Th3P4-type titanium(IV) nitride [I4̄3d], carriers: electrons by a thermal average over PBEsol's bands (fitted to HSE06's) -> electrons' conductivity mass on HSE06's bands 0.463 mₑ